| Formula | Space group | Theory | Remark | Result |
|---|---|---|---|---|
| tetragonal HfTaN₂ | P4/mmm | PBEsol | - | volume of the unit cell 43.76 Å³; number of formula units Z 1 |
| orthorhombic Ba₂Ca₂Bi₂S | Fmmm | r2SCAN | - | volume of the conventional unit cell 1025 Å³; number of atoms in the cell 28 |
| half-Heusler ZrPtSn | - | r²SCAN+rVV10 | - | volume of the unit cell (Z = 4) 256.9 Å³ |
| monoclinic ordered Na₀.₂₅Li₀.₇₅HSe | C2 | PET-MAD-S 1.6+D3(BJ) (machine-learned potential) | - | unit cell volume 451.4 Å³; number of atoms in the cell 24 |
| trigonal Co₃PtNi₂ | P3m1 | PBEsol | - | unit cell volume (Z = 1) 68.89 Å³ |
| monoclinic Ti₁₀PdPt | C2/m | r2SCAN | - | volume of the conventional unit cell 394.3 Å³; number of atoms in the cell 24 |
| monoclinic Sr₅Ge₂N₆ | C2/c | r2SCAN | - | cell volume V 908.4 Å³; number of formula units Z 4 |
| NaCoF3 | Cmcm | r²SCAN+U | - | cell volume V 227.8 Å³; number of formula units Z 4; volume per atom 11.39 Å³ |
| tetragonal MnFe₂Pt₃ | P4/mmm | HSE03 | not the ground state | volume of the conventional unit cell (6 atoms) 88.97 Å³; volume per atom 14.83 Å³ |
| AcMgIn2 | Pnma | r2SCAN | - | unit cell volume 479.8 Å³; number of formula units Z 4; volume per atom 29.99 Å³ |
| D024 HfPd₃ | P6₃/mmc | r2SCAN | - | cell volume V 252.5 Å³; number of formula units Z 4 |
| V2CrFe | Fm-3m | HSE06 | - | unit cell volume (16 atoms) 185.5 Å³ |
| hexagonal NaLi₃Ba₂As₃ | P-62m | r²SCAN+rVV10 | - | unit cell volume 230.8 Å³; number of formula units Z 1; volume per atom 25.64 Å³ |
| rhombohedral ordered KTa₀.₅Nb₀.₅O₃ | R3m | r2SCAN | - | cell volume (hexagonal axes) 385.5 Å³; number of atoms in the cell 30; volume per atom 12.85 Å³ |
| cubic MgNb₃ | Pm-3n | LDA | - | unit cell volume 140.3 Å³; number of formula units Z 2 |
| orthorhombic BaAu₂SnS₄ | C222₁ | r2SCAN | - | conventional cell volume (32 atoms) 835.5 Å³ |
| trigonal NaAgCl₂ | P3m1 | PET-MAD-S 1.6 (machine-learned potential) | - | volume of the unit cell 261.9 Å³; number of formula units Z 3 |
| tetragonal K₂MnS₂ | P4₂/mcm | r2SCAN | - | conventional cell volume (10 atoms) 266.3 Å³; volume per atom 26.63 Å³ |
| B2 NiAl | - | PBEsol, at 300 K with vibrations, on the crystal relaxed again in that | - | unit cell volume (Z = 1) 23.76 Å³ |
| monoclinic (HBr)(HI) | Cm | r²SCAN+rVV10 | - | unit cell volume (8 atoms) 199.9 Å³ |
| half-Heusler TiPtGe | - | SOGGA11 | - | cell volume (12 atoms) 214.6 Å³; volume per atom 17.88 Å³ |
| orthorhombic NbSeO₄F | Pmm2 | r²SCAN+rVV10 | - | unit-cell volume (Z = 1) 102.2 Å³; volume per atom 14.60 Å³ |
| hexagonal RbSi | P-62m | PBEsol | - | conventional cell volume 531.6 Å³; number of formula units Z 6 |
| triclinic As₂Se₂Cl | P-1 | r²SCAN+rVV10 | - | unit cell volume (10 atoms) 291.5 Å³ |